Calculated properties

RuMgP2 in R3m, no. 160 | PET-OMat-S (machine-learned potential) | volume of the conventional unit cell (hexagonal axes, 12 atoms) 249.0 Å³ | volume per atom 20.75 Å³